Computed values

Within DFT-r2SCAN, hexagonal Ag1 As1 Sr1 (P-62m, no. 189) (for T = 300 K) (remark: metallic, and in good metals electrons carry most of the heat; the lattice part leaves out scattering by electrons, so may be too high) is found to have a lattice thermal conductivity of 0.94 W/(m K), an isotopically pure lattice thermal conductivity of 0.94 W/(m K), a lattice thermal conductivity in 100 nm grains of 0.80 W/(m K), a lattice thermal diffusivity of 0.55 mm²/s, an isochoric heat capacity of 1.69 MJ/(m³ K) and a heat capacity weighted anharmonic linewidth percent of frequency of 5.2.
Within DFT-r2SCAN, orthorhombic Cr1 In1 Se4 Zn1 (Imma, no. 74) (for T = 600 K) is found to have a lattice thermal conductivity of 2.3 W/(m K), an isotopically pure lattice thermal conductivity of 2.3 W/(m K), a lattice thermal conductivity in 100 nm grains of 1.5 W/(m K), a lattice thermal diffusivity of 1.3 mm²/s, an isochoric heat capacity of 1.79 MJ/(m³ K) and a heat capacity weighted anharmonic linewidth percent of frequency of 3.8.
trigonal Cl6 Hf1 Ni1 (P-31c, no. 163) (for T = 300 K) was studied in r2SCAN+U+rVV10, where its lattice thermal conductivity equals 2.2 W/(m K), its isotopically pure lattice thermal conductivity equals 2.2 W/(m K), its lattice thermal conductivity in 100 nm grains equals 1.7 W/(m K), its lattice thermal diffusivity equals 1.4 mm²/s, its isochoric heat capacity equals 1.60 MJ/(m³ K) and its heat capacity weighted anharmonic linewidth percent of frequency equals 2.3.
trigonal Ca1 Hf1 O6 W1 (P-31c, no. 163) (for T = 300 K) was studied in DFT-r2SCAN, where its lattice thermal conductivity (a) equals 5.4 W/(m K), its lattice thermal conductivity (b) equals 5.4 W/(m K) and its lattice thermal conductivity (c) equals 2.5 W/(m K).
Within DFT-r2SCAN, monoclinic Ca3 O6 Ru1 (P2₁/c, no. 14) (for T = 300 K) is found to have a lattice thermal conductivity (a) of 3.0 W/(m K), a lattice thermal conductivity (b) of 2.8 W/(m K) and a lattice thermal conductivity (c) of 3.2 W/(m K).
Within r2SCAN+rVV10, CaLaAsSe (R3m) (at 300 K) is found to have a lattice thermal conductivity (a) of 7.8 W/(m K), a lattice thermal conductivity (b) of 7.8 W/(m K) and a lattice thermal conductivity (c) of 4.9 W/(m K).
Within DFT-r2SCAN, orthorhombic Cu3 Se2 Te2 V1 (Cmm2, no. 35) (for T = 300 K) is found to have a lattice thermal conductivity (a) of 6.4 W/(m K), a lattice thermal conductivity (b) of 6.1 W/(m K) and a lattice thermal conductivity (c) of 5.8 W/(m K).
Within DFT-r2SCAN, orthorhombic Al1 K2 Li1 P2 (Ibam, no. 72) (for T = 300 K) is found to have a lattice thermal conductivity of 4.0 W/(m K), an isotopically pure lattice thermal conductivity of 4.1 W/(m K), a lattice thermal conductivity in 100 nm grains of 3.0 W/(m K), a lattice thermal diffusivity of 2.5 mm²/s, an isochoric heat capacity of 1.62 MJ/(m³ K) and a heat capacity weighted anharmonic linewidth percent of frequency of 1.5.
Within DFT-r2SCAN, orthorhombic Ca1 Mg3 O4 (Cmmm, no. 65) (for T = 600 K) is found to have a lattice thermal conductivity of 6.8 W/(m K), an isotopically pure lattice thermal conductivity of 6.8 W/(m K), a lattice thermal conductivity in 100 nm grains of 5.5 W/(m K), a lattice thermal diffusivity of 1.8 mm²/s, an isochoric heat capacity of 3.70 MJ/(m³ K) and a heat capacity weighted anharmonic linewidth percent of frequency of 5.1.
Within r2SCAN+rVV10, monoclinic Cs2 Pa1 Rb1 Se4 (P2/m, no. 10) (for T = 300 K) is found to have a lattice thermal conductivity (a) of 0.56 W/(m K), a lattice thermal conductivity (b) of 0.86 W/(m K) and a lattice thermal conductivity (c) of 0.63 W/(m K).
Within DFT-r2SCAN, tetragonal Nb1 O4 Rh1 (I4₁md, no. 109) (for T = 600 K) is found to have a lattice thermal conductivity of 5.5 W/(m K), an isotopically pure lattice thermal conductivity of 5.5 W/(m K), a lattice thermal conductivity in 100 nm grains of 4.2 W/(m K), a lattice thermal diffusivity of 1.6 mm²/s, an isochoric heat capacity of 3.38 MJ/(m³ K) and a heat capacity weighted anharmonic linewidth percent of frequency of 3.9.
monoclinic strontium chromate (SrCrO₄) (P2₁/c, no. 14) (for T = 300 K) was studied in DFT-r2SCAN, where its lattice thermal conductivity (a) equals 1.6 W/(m K), its lattice thermal conductivity (b) equals 1.4 W/(m K) and its lattice thermal conductivity (c) equals 1.5 W/(m K).
hexagonal Ir2 K3 O9 Zr1 (P6₃/mmc, no. 194) (for T = 300 K) was studied in DFT-r2SCAN, where its lattice thermal conductivity equals 3.8 W/(m K), its isotopically pure lattice thermal conductivity equals 3.9 W/(m K), its lattice thermal conductivity in 100 nm grains equals 2.9 W/(m K), its lattice thermal diffusivity equals 1.6 mm²/s, its isochoric heat capacity equals 2.45 MJ/(m³ K) and its heat capacity weighted anharmonic linewidth percent of frequency equals 1.7.
hexagonal Cl9 Rb3 W2 (P6₃/mmc, no. 194) (for T = 300 K) was studied in r2SCAN+U+rVV10, where its lattice thermal conductivity equals 0.42 W/(m K), its isotopically pure lattice thermal conductivity equals 0.43 W/(m K), its lattice thermal conductivity in 100 nm grains equals 0.39 W/(m K), its lattice thermal diffusivity equals 0.29 mm²/s, its isochoric heat capacity equals 1.45 MJ/(m³ K) and its heat capacity weighted anharmonic linewidth percent of frequency equals 7.7.
Within DFT-r2SCAN, cubic calcium nitride fluoride (Ca₂NF) (Fd-3m, no. 227) (for T = 300 K) is found to have a lattice thermal conductivity of 3.8 W/(m K), an isotopically pure lattice thermal conductivity of 3.9 W/(m K), a lattice thermal conductivity in 100 nm grains of 2.7 W/(m K), a lattice thermal diffusivity of 1.6 mm²/s, an isochoric heat capacity of 2.35 MJ/(m³ K) and a heat capacity weighted anharmonic linewidth percent of frequency of 4.6.
Within DFT-r2SCAN, monoclinic As1 Ca2 N1 Zn1 (P2₁/m, no. 11) (for T = 300 K) is found to have a lattice thermal conductivity of 4.1 W/(m K), an isotopically pure lattice thermal conductivity of 4.2 W/(m K), a lattice thermal conductivity in 100 nm grains of 2.6 W/(m K), a lattice thermal diffusivity of 2.2 mm²/s, an isochoric heat capacity of 1.89 MJ/(m³ K) and a heat capacity weighted anharmonic linewidth percent of frequency of 2.1.
NaGaGe₂O₆ pyroxene (for T = 600 K) was studied in DFT-r2SCAN, where its lattice thermal conductivity (a) equals 1.7 W/(m K), its lattice thermal conductivity (b) equals 2.0 W/(m K) and its lattice thermal conductivity (c) equals 2.5 W/(m K).
orthorhombic Se4 Sn2 Zr1 (Pbam, no. 55) (for T = 300 K) was studied in r2SCAN+rVV10, where its lattice thermal conductivity (a) equals 0.39 W/(m K), its lattice thermal conductivity (b) equals 0.52 W/(m K) and its lattice thermal conductivity (c) equals 2.8 W/(m K).
KBaMnO4 (Pnma) (at 300 K) was studied in r2SCAN+U, where its lattice thermal conductivity equals 0.74 W/(m K), its isotopically pure lattice thermal conductivity equals 0.75 W/(m K), its lattice thermal conductivity in 100 nm grains equals 0.70 W/(m K), its lattice thermal diffusivity equals 0.37 mm²/s, its isochoric heat capacity equals 2.02 MJ/(m³ K) and its heat capacity weighted anharmonic linewidth percent of frequency equals 7.4.
monoclinic Ge7 Si9 (Pm, no. 6) (for T = 300 K) was studied in DFT-r2SCAN, where its lattice thermal conductivity equals 37 W/(m K), its isotopically pure lattice thermal conductivity equals 40 W/(m K), its lattice thermal conductivity in 100 nm grains equals 8.7 W/(m K), its lattice thermal diffusivity equals 22 mm²/s, its isochoric heat capacity equals 1.66 MJ/(m³ K) and its heat capacity weighted anharmonic linewidth percent of frequency equals 0.34.
monoclinic Ca1 O4 Sr1 (C2, no. 5) (for T = 300 K) was studied in DFT-r2SCAN, where its lattice thermal conductivity equals 5.5 W/(m K), its isotopically pure lattice thermal conductivity equals 5.6 W/(m K), its lattice thermal conductivity in 100 nm grains equals 4.1 W/(m K), its lattice thermal diffusivity equals 2.3 mm²/s, its isochoric heat capacity equals 2.45 MJ/(m³ K) and its heat capacity weighted anharmonic linewidth percent of frequency equals 2.0.
Within DFT-r2SCAN, CsRb3Mg2Pb2 (Pm) (at 300 K) is found to have a lattice thermal conductivity of 0.48 W/(m K), an isotopically pure lattice thermal conductivity of 0.50 W/(m K), a lattice thermal conductivity in 100 nm grains of 0.42 W/(m K), a lattice thermal diffusivity of 0.54 mm²/s, an isochoric heat capacity of 0.89 MJ/(m³ K) and a heat capacity weighted anharmonic linewidth percent of frequency of 3.8.
triclinic La1 Ni1 O4 (P-1, no. 2) (for T = 300 K) was studied in r2SCAN+U, where its lattice thermal conductivity equals 7.2 W/(m K), its isotopically pure lattice thermal conductivity equals 7.2 W/(m K), its lattice thermal conductivity in 100 nm grains equals 5.2 W/(m K), its lattice thermal diffusivity equals 2.9 mm²/s, its isochoric heat capacity equals 2.48 MJ/(m³ K) and its heat capacity weighted anharmonic linewidth percent of frequency equals 2.5.
monoclinic Fe1 Mn2 O12 P3 (C2/c, no. 15) (for T = 300 K) was studied in r2SCAN+U, where its lattice thermal conductivity (b) equals 1.8 W/(m K) and its lattice thermal conductivity (c) equals 1.2 W/(m K).
orthorhombic B1 La3 S6 (Cmc2₁, no. 36) (for T = 300 K) was studied in DFT-r2SCAN, where its lattice thermal conductivity (a) equals 2.3 W/(m K), its lattice thermal conductivity (b) equals 1.9 W/(m K) and its lattice thermal conductivity (c) equals 2.8 W/(m K).
Within r2SCAN+rVV10, trigonal Cs1 Cu3 S2 (P-3m1, no. 164) (for T = 300 K) is found to have a lattice thermal conductivity of 1.9 W/(m K), an isotopically pure lattice thermal conductivity of 1.9 W/(m K), a lattice thermal conductivity in 100 nm grains of 1.7 W/(m K), a lattice thermal diffusivity of 1.3 mm²/s, an isochoric heat capacity of 1.46 MJ/(m³ K) and a heat capacity weighted anharmonic linewidth percent of frequency of 4.1.
SbO(AsO4) (P212121) (at 300 K) was studied in DFT-r2SCAN, where its lattice thermal conductivity (a) equals 9.4 W/(m K), its lattice thermal conductivity (b) equals 3.8 W/(m K) and its lattice thermal conductivity (c) equals 5.1 W/(m K).
tetragonal O5 Ta1 V1 (P4/n, no. 85) (for T = 600 K) was studied in DFT-r2SCAN, where its lattice thermal conductivity equals 3.0 W/(m K), its isotopically pure lattice thermal conductivity equals 3.0 W/(m K), its lattice thermal conductivity in 100 nm grains equals 2.5 W/(m K), its lattice thermal diffusivity equals 1.0 mm²/s, its isochoric heat capacity equals 2.89 MJ/(m³ K) and its heat capacity weighted anharmonic linewidth percent of frequency equals 5.5.
Within r2SCAN+U, W(PO4)F (C2/c) (at 300 K) is found to have a lattice thermal conductivity of 3.6 W/(m K), an isotopically pure lattice thermal conductivity of 3.6 W/(m K), a lattice thermal conductivity in 100 nm grains of 2.9 W/(m K), a lattice thermal diffusivity of 1.7 mm²/s, an isochoric heat capacity of 2.08 MJ/(m³ K) and a heat capacity weighted anharmonic linewidth percent of frequency of 2.4.
rhombohedral As1 La1 Se1 Sr1 (R3m, no. 160) (for T = 300 K) was studied in r2SCAN+rVV10, where its lattice thermal conductivity equals 9.0 W/(m K), its isotopically pure lattice thermal conductivity equals 9.2 W/(m K), its lattice thermal conductivity in 100 nm grains equals 6.0 W/(m K), its lattice thermal diffusivity equals 6.8 mm²/s, its isochoric heat capacity equals 1.33 MJ/(m³ K) and its heat capacity weighted anharmonic linewidth percent of frequency equals 0.59.
Within DFT-r2SCAN, orthorhombic lithium magnesium nitride (for T = 300 K) is found to have a lattice thermal conductivity (a) of 9.3 W/(m K), a lattice thermal conductivity (b) of 9.9 W/(m K) and a lattice thermal conductivity (c) of 11 W/(m K).
Within r2SCAN+U, tetragonal Hf1 Mn1 O6 Sn1 (P4₂nm, no. 102) (for T = 300 K) is found to have a lattice thermal conductivity of 15 W/(m K), an isotopically pure lattice thermal conductivity of 15 W/(m K), a lattice thermal conductivity in 100 nm grains of 8.1 W/(m K), a lattice thermal diffusivity of 5.6 mm²/s, an isochoric heat capacity of 2.72 MJ/(m³ K) and a heat capacity weighted anharmonic linewidth percent of frequency of 1.1.